Simulation summary

When Zr3TiTa2Ge4 [Amm2, orthorhombic] is calculated with optB88-vdW, the volume of the unit cell is 363.6 Å³, the number of formula units Z is 2 and the volume per atom is 18.18 Å³.
We ran r2SCAN on BaO2 [Immm] and found that its volume of the unit cell (6 atoms) is 109.7 Å³ and its volume per atom is 18.28 Å³.